First-principles data

Compound & Symmetry & Functional & Result \\
\hline
orthorhombic FeGe3 & Cmce & r²SCAN & unit cell volume 518.7 Å³; number of atoms in the cell 32; volume per atom 16.21 Å³ \\
defect chalcopyrite CdIn2Se4 & I-4 & vdW-DF-cx & unit cell volume (14 atoms) 396.5 Å³ \\